DFT results

| Formula | Symmetry | Method | Result |
|---|---|---|---|
| Cs₂PtF₄Cl₂ | I4/mmm, No. 139 | r2SCAN+SOC | volume of the unit cell 414.1 Å³; number of atoms in the cell 18; volume per atom 23.01 Å³ |
| Mg5Au3 | I4/mcm | r2SCAN | cell volume 599.4 Å³; number of atoms in the cell 32 |
| La₂Se₃ | R3̄m, No. 166 | MACE-MPA-0+D3(BJ) (machine-learned potential) | unit cell volume (hexagonal axes) 488.0 Å³; number of formula units Z 3; volume per atom 32.54 Å³ |
| Ti2Pt3Se10 | C2/m | rVV10 | unit cell volume (Z = 2) 673.2 Å³; volume per atom 22.44 Å³ |
| C₅H₄O₃ | P2₁/c, No. 14 | HSE06+D3 | volume of the unit cell (Z = 4) 473.4 Å³ |
| Al₂InF₉ | P3̄m1, No. 164 | PBE | cell volume V (12 atoms) 168.7 Å³ |
| CoNi₃Al₄ | P4/mmm, No. 123 | SevenNet-0 (machine-learned potential) | volume of the conventional unit cell (8 atoms) 95.39 Å³ |
| Bi₂O₂Se | I4/mmm, No. 139 | PET-OMAD-S+D3(BJ) (machine-learned potential) | unit cell volume (Z = 2) 175.6 Å³ |
| bcc In | - | RPBE | unit-cell volume 58.38 Å³; number of atoms in the cell 2 |
| SrNiGeN | P4/nmm, No. 129 | r2SCAN | volume of the unit cell (8 atoms) 130.2 Å³ |
| BaPd3Ga2 | P6/mmm | r2SCAN | unit-cell volume 115.6 Å³; number of atoms in the cell 6 |
| CrVO4-type PVO4 | Cmcm | PET-OMat-S (machine-learned potential) | volume of the unit cell (24 atoms) 271.5 Å³ |
| La2ScTiO6 | Fm-3m | MACE-MPA-0 (machine-learned potential) | cell volume V 512.2 Å³; number of atoms in the cell 40; volume per atom 12.81 Å³ |
| Hg₂CuSbS₄ | I4̄2m, No. 121 | PBEsol | volume of the unit cell (16 atoms) 384.2 Å³ |
| zinc-blende HgTe | - | MACE-MPA-0+D3(BJ) (machine-learned potential) | conventional cell volume 283.3 Å³; number of formula units Z 4 |
| In3BP4 | Pmm2 | GFN1-xTB (tight binding) | cell volume (8 atoms) 179.1 Å³ |
| Zr₂Si₄CGe₅ | P3m1, No. 156 | PBE | cell volume 225.7 Å³; number of formula units Z 1 |
| Ta₃TiC₂ | Pm, No. 6 | PBEsol | unit cell volume 80.25 Å³; number of atoms in the cell 6; volume per atom 13.38 Å³ |
| cubic Laves phase CaNi₂ | - | HSEsol | volume of the conventional unit cell 350.7 Å³; number of formula units Z 8 |
| SrCu₂SiS₄ | I4̄2m, No. 121 | HSE06 | unit cell volume 320.5 Å³; number of atoms in the cell 16; volume per atom 20.03 Å³ |
| CdGa₂Se₂Te₂ | C2, No. 5 | HSE06 | volume of the unit cell (14 atoms) 413.7 Å³ |
| Sc₂MnNi₃ | P6₃/mmc, No. 194 | r2SCAN | cell volume V 170.3 Å³; number of atoms in the cell 12 |
| RuNiAl₄ | R3̄m, No. 166 | PBE | volume of the unit cell (hexagonal axes) 291.0 Å³; number of atoms in the cell 18 |
| hexagonal NiTe | - | PW91 | cell volume 75.57 Å³; number of formula units Z 2 |